Formula  Space group  Theory  Unit cell volume (36 atoms) [Å³]
Tb2Ni6CdAl8Si  Cmmm, No. 65  r2SCAN  544.7